r2SCAN+rVV10 run on Sr₂Ca₂As₂O (space group I4/mmm, #139), at 300 K finished: lattice thermal conductivity (a) = 4.7 W/(m K), lattice thermal conductivity (b) = 4.7 W/(m K), lattice thermal conductivity (c) = 3.3 W/(m K)
r2SCAN meta-GGA run on Na4GeO4 (space group P-1), at 600 K finished: lattice thermal conductivity (a) = 1.9 W/(m K), lattice thermal conductivity (b) = 2.0 W/(m K), lattice thermal conductivity (c) = 2.0 W/(m K)